Simulation summary

r2SCAN gives DyNi4As2 (P42/mnm) a plasma energy of 2.85 eV, an rms band velocity at the Fermi level of 2.53 ×10⁵ m/s, a ρλ of 17.3 ×10⁻¹⁶ Ω m², a minimum unscreened plasma frequency of 2.42 eV, a maximum plasma frequency of 3.54 eV and a ρλ along the most favorable axis of 11.9 ×10⁻¹⁶ Ω m².
r2SCAN predicts that CaSc4Au5 (P4/mmm) has a C11 of 136 GPa, a C12 of 81.3 GPa, a C13 of 77.7 GPa, a C33 of 148 GPa, a C44 of 42.1 GPa and a C66 of 48.0 GPa.
MACE-MPA-0 (machine-learned potential) gives CaLaCd2Si2 (Imm2) a maximum zone-centre vibrational frequency of the computational cell of 280.3 cm⁻¹.
r²SCAN + spin-orbit coupling gives C14H14MoO6 (P-1) a valence-band spin-splitting energy of 0.00 meV, a spin-splitting parameter α of the valence band of 0.00 eV Å, a CB spin splitting of 0.00 meV and a spin-splitting coefficient αCB of 0.00 eV Å.
SCAN+rVV10 gives C5OsSe5 (C2/c) a harmonic mean of the directional hole effective masses of 1.074 mₑ.
r²SCAN+rVV10 shifted to the HSE06 gap gives CsRbCu2ZrSe4 (P2) a RI (λ = 589 nm, ⊥ ab plane) of 2.39, a RI at 589 nm (along b) of 2.57 and a refractive index along the a axis at 589 nm of 2.57.
r2SCAN gives the 193Ir Mössbauer spectrum of Li2IrF6 (P42/mnm) a δ(Ir) relative to metallic Ir of -1.62 mm/s.
Experimentally, SrO (Fm-3m) has a density of 5.04 g/cm³. Experimentally, SrO (cubic, Fm-3m) has a cohesive energy of 5.2008 eV per atom (0 K). r2SCAN predicts that SrO (P63/mmc) has a distance to the convex hull of 86 meV per atom, a cohesive energy of the solid of 5.21 eV/atom and a theoretical density of 4.24 g/cc.
optPBE-vdW predicts that LiGe2P3 (Cc) has an average electron effective mass of 0.24 mₑ.
r²SCAN+rVV10 predicts that ZnSn2As3 (Cc) (remark: elastically unstable) has a C44 of -24.0 GPa, a C55 of 13.3 GPa, a C66 of 17.8 GPa, a C15 of -8.7 GPa, a C25 of -9.7 GPa and a C35 of -4.9 GPa.
r²SCAN shifted to the HSE06 gap predicts that KRaBiO4 (I4mm) has an ordinary-ray index of refraction at a wavelength of 589 nm of 2.12 and a n (E ∥ c, λ = 589 nm) of 2.24.
HSE06 gives ScAl(OH)2F4 (Imma) a formation energy from the elements of -3.00 eV/atom.